Calculated properties

orthorhombic Ge3SeTe2 (space group Pmmn, #59), (100) plane strained biaxially by +2% | DFT-HSE06 | maximum first-shell Ge–neighbour separation r_max: 3.343 Å | ε_⊥ (normal to the (100) plane): -0.622 %